Simulation summary

Y4C7 (P2_1/c) by r2SCAN meta-GGA → total spin moment per formula unit 0.00 μB
nickel germanate (Fd-3m) by r2SCAN meta-GGA → total spin moment per formula unit 0.00 μB
Co3Au3Sn2 (P-6m2) by DFT (PBEsol) (remark: another spin order may be lower) → total spin moment per formula unit 3.20 μB
LaY3Hf3N8 (Cmc21) by r2SCAN meta-GGA → total spin moment per formula unit 0.00 μB
Fe5BiO8 (R-3m) by r2SCAN meta-GGA (remark: another spin order may be lower) → total spin moment per formula unit 3.00 μB
La2FeAlO6 (C2/m) by DFT-LDA (remark: another spin order may be lower) → total spin moment per formula unit 5.0 μB
Ba2ZrTiO6 (Fm-3m) by HSE06 hybrid DFT → total spin moment per formula unit 0.00 μB
CuAs2PtO6 (R3) by r²SCAN-L (remark: another spin order may be lower) → total spin moment per formula unit 1.0 μB
AcCuSe2 (P2_1/c) by r2SCAN meta-GGA → total spin moment per formula unit 0.00 μB
Mn3N (P6_322) by optB86b-vdW (remark: not the ground state) → total spin moment per formula unit 2.72 μB
HfGaGe (Cmcm) by r2SCAN meta-GGA → total spin moment per formula unit 0.00 μB
Co5Pb (Cmmm) by MS2 (remark: another spin order may be lower) → total spin moment per formula unit 8.16 μB
Cs2HgCl4 (P21212) by r²SCAN+rVV10 → total spin moment per formula unit 0.00 μB
iron(III) bromide (R-3) by DFT-LDA (remark: not the ground state; doubtful: the smearing may have much effect on the result) → total spin moment per formula unit 4.63 μB
AcPd3 (R-3m) by r2SCAN meta-GGA → total spin moment per formula unit 0.00 μB
Mg2MnNi2 (Immm) by r2SCAN meta-GGA → total spin moment per formula unit 4.13 μB